We ran r²SCAN+rVV10 on BeZn<sub>3</sub>Te<sub>4</sub> in I-42m and found that its phonon contribution to the Helmholtz free energy (T = 50 K) is 30 meV per atom, its phonon contribution to the Helmholtz free energy (T = 100 K) is 24 meV per atom, its phonon contribution to the Helmholtz free energy (T = 200 K) is 2 meV per atom, its phonon contribution to the Helmholtz free energy (T = 298 K) is -31 meV per atom, its phonon contribution to the Helmholtz free energy (T = 600 K) is -176 meV per atom and its phonon contribution to the Helmholtz free energy (T = 1000 K) is -427 meV per atom.
We ran r2SCAN on Ir<sub>2</sub>HfBa<sub>3</sub>O<sub>9</sub> in P6<sub>3</sub>/mmc and found that its phonon contribution to the Helmholtz free energy (T = 50 K) is 56 meV per atom, its phonon contribution to the Helmholtz free energy (T = 100 K) is 54 meV per atom, its phonon contribution to the Helmholtz free energy (T = 200 K) is 42 meV per atom, its phonon contribution to the Helmholtz free energy (T = 298 K) is 21 meV per atom, its phonon contribution to the Helmholtz free energy (T = 600 K) is -80 meV per atom and its phonon contribution to the Helmholtz free energy (T = 1000 K) is -271 meV per atom.
When Y<sub>2</sub>CaO<sub>4</sub> in Cmcm is calculated with r2SCAN, the phonon contribution to the Helmholtz free energy (T = 50 K) is 56 meV per atom, the phonon contribution to the Helmholtz free energy (T = 100 K) is 54 meV per atom, the phonon contribution to the Helmholtz free energy (T = 200 K) is 44 meV per atom, the phonon contribution to the Helmholtz free energy (T = 298 K) is 26 meV per atom, the phonon contribution to the Helmholtz free energy (T = 600 K) is -68 meV per atom and the phonon contribution to the Helmholtz free energy (T = 1000 K) is -249 meV per atom.
We ran r2SCAN on GdSO<sub>4</sub>F in Pnma and found that its phonon contribution to the Helmholtz free energy (T = 50 K) is 83 meV per atom, its phonon contribution to the Helmholtz free energy (T = 100 K) is 81 meV per atom, its phonon contribution to the Helmholtz free energy (T = 200 K) is 70 meV per atom, its phonon contribution to the Helmholtz free energy (T = 298 K) is 53 meV per atom, its phonon contribution to the Helmholtz free energy (T = 600 K) is -34 meV per atom and its phonon contribution to the Helmholtz free energy (T = 1000 K) is -201 meV per atom.
We ran r2SCAN on breathing pyrochlore Cr<sub>4</sub>InCuS<sub>8</sub> and found that its phonon contribution to the Helmholtz free energy (T = 50 K) is 45 meV per atom, its phonon contribution to the Helmholtz free energy (T = 100 K) is 43 meV per atom, its phonon contribution to the Helmholtz free energy (T = 200 K) is 31 meV per atom, its phonon contribution to the Helmholtz free energy (T = 298 K) is 9 meV per atom, its phonon contribution to the Helmholtz free energy (T = 600 K) is -97 meV per atom and its phonon contribution to the Helmholtz free energy (T = 1000 K) is -297 meV per atom.
We ran r²SCAN+U on spinel Cr<sub>2</sub>ZnO<sub>4</sub> and found that its phonon contribution to the Helmholtz free energy (T = 50 K) is 75 meV per atom, its phonon contribution to the Helmholtz free energy (T = 100 K) is 74 meV per atom, its phonon contribution to the Helmholtz free energy (T = 200 K) is 68 meV per atom, its phonon contribution to the Helmholtz free energy (T = 298 K) is 56 meV per atom, its phonon contribution to the Helmholtz free energy (T = 600 K) is -16 meV per atom and its phonon contribution to the Helmholtz free energy (T = 1000 K) is -167 meV per atom.
We ran r2SCAN on FeB-type TiSi and found that its phonon contribution to the Helmholtz free energy (T = 50 K) is 55 meV per atom, its phonon contribution to the Helmholtz free energy (T = 100 K) is 54 meV per atom, its phonon contribution to the Helmholtz free energy (T = 200 K) is 46 meV per atom, its phonon contribution to the Helmholtz free energy (T = 298 K) is 30 meV per atom, its phonon contribution to the Helmholtz free energy (T = 600 K) is -59 meV per atom and its phonon contribution to the Helmholtz free energy (T = 1000 K) is -233 meV per atom.
When C<sub>4</sub>H<sub>6</sub>ClN<sub>3</sub>Zn in P2<sub>1</sub>/c is calculated with r²SCAN+rVV10, the phonon contribution to the Helmholtz free energy (T = 50 K) is 195 meV per atom, the phonon contribution to the Helmholtz free energy (T = 100 K) is 193 meV per atom, the phonon contribution to the Helmholtz free energy (T = 200 K) is 186 meV per atom, the phonon contribution to the Helmholtz free energy (T = 298 K) is 175 meV per atom, the phonon contribution to the Helmholtz free energy (T = 600 K) is 119 meV per atom and the phonon contribution to the Helmholtz free energy (T = 1000 K) is 7 meV per atom.
When MnPd3O8 in R-3m is calculated with r2SCAN, the phonon contribution to the Helmholtz free energy (T = 50 K) is 79 meV per atom, the phonon contribution to the Helmholtz free energy (T = 100 K) is 78 meV per atom, the phonon contribution to the Helmholtz free energy (T = 200 K) is 72 meV per atom, the phonon contribution to the Helmholtz free energy (T = 298 K) is 60 meV per atom, the phonon contribution to the Helmholtz free energy (T = 600 K) is -10 meV per atom and the phonon contribution to the Helmholtz free energy (T = 1000 K) is -157 meV per atom.